Cs2BeF4 in Pnma
functional: r²SCAN
NN Be–F separation: 1.55 Å
NN Cs–F separation: 2.97 Å

rock-salt BaSe in Fm-3m, valence-band holes
functional: r²SCAN + spin-orbit coupling
maximum PF/τ at room temperature: 21 ×10¹⁰ W/(m K² s)
maximum PF/τ at 600 K: 54 ×10¹⁰ W/(m K² s)
maximum PF/τ at 900 K: 86 ×10¹⁰ W/(m K² s)

BaIn2O4 in P2_1/c
functional: r²SCAN shifted to the HSE06 gap
calculated absorption threshold measured from the band-gap energy: 0.45 eV
direct-transition absorption onset at α = 10 × 10⁴ cm⁻¹: 4.08 eV
direct optical absorption coefficient α at λ = 589 nm: 0.00 per μm
ideal PCE at 0.5 μm absorber thickness (direct transitions only): 3.0 %

MnTiS3 in R-3
functional: r²SCAN
formation energy relative to the convex hull: 37 meV per atom
energy of cohesion: 4.66 eV per atom
calculated density: 3.57 g/cc

KMoO3(IO3) in P21/c
functional: r²SCAN
frequency of the highest polar LO mode: 970 cm⁻¹

Ag3BiTe3 in R-3
functional: r²SCAN+rVV10
NN Ag–Te separation: 2.82 Å
NN Bi–Te separation: 3.12 Å

CoC6N6H3 in P-31m
functional: r²SCAN
electron effective mass in the ab plane: 5.0 m_0
electron effective mass along c: 2.7 m_0

P42/nmc HfO2(001) on Fm-3m Cu(100)
functional: r²SCAN+rVV10
remark: this method missed its lab check
optical dielectric constant of the film along the surface normal: 4.44